DFT results

MgAgInSn (Cm)
functional: r2SCAN meta-GGA
energy above hull: 92 meV/atom
cohesive energy: 2.60 eV/atom
states at Fermi level: 0.31 per eV per atom
unenhanced Sommerfeld coefficient: 2.96 mJ/(mol K²)
density: 6.31 g/cm³
formation energy with spin-orbit coupling: -0.044 eV/atom

Ba2MnTaS6 (Fm-3m)
functional: r2SCAN meta-GGA
energy above hull: 77 meV/atom
cohesive energy: 4.89 eV/atom
states at Fermi level: 0.35 per eV per atom
unenhanced Sommerfeld coefficient: 8.2 mJ/(mol K²)
density: 5.10 g/cm³
formation energy with spin-orbit coupling: -1.586 eV/atom